Calculated properties

Ta24W7Fe (space group Fm-3m) by DFT-r2SCAN -> unit cell volume 2205 Å³, number of formula units Z 4, volume per atom 17.23 Å³
NiNa2O2 (space group R-3m) by DFT-HSE06 (remark: doubtful: it relaxed to a cell whose proportions differ from the given one's by over 8%) -> unit cell volume (hexagonal axes, Z = 3) 230.8 Å³
Ta4GeC3 (space group P-43m) by DFT-PBE -> unit cell volume (8 atoms) 130.7 Å³, volume per atom 16.34 Å³
TaLaSn2O6 (space group R-3) by AM05 -> unit cell volume (hexagonal axes) 458.0 Å³, number of formula units Z 3, volume per atom 15.27 Å³
ReBaO3 (space group P6_3/mmc) by DFT-PBE -> unit cell volume 156.0 Å³, number of atoms in the cell 10
Al3Cu6SrBa2 (space group C2/m) by DFT-PBEsol -> unit cell volume (Z = 2) 519.9 Å³, volume per atom 21.66 Å³
SiO2 (space group P6222) by DFT (LDA) -> unit cell volume 121.7 Å³, number of atoms in the cell 9, volume per atom 13.52 Å³
Ga2ZnGeN4 (space group Pmn2_1) by HSE06+D3 -> unit cell volume 177.8 Å³, number of formula units Z 2
Sc2SiTe (space group R-3m) by PET-OMat-S (machine-learned potential) -> unit cell volume (hexagonal axes) 277.8 Å³, number of atoms in the cell 12
Li3B4H15 (space group P1) by DFT-r2SCAN -> unit cell volume (Z = 1) 183.5 Å³
Li3Al2 (space group R-3m) by revPBE+D3 -> unit cell volume (hexagonal axes) 217.7 Å³, number of atoms in the cell 15
Mo2PN4 (space group Fd-3m) by r²SCAN+rVV10 -> unit cell volume (56 atoms) 547.1 Å³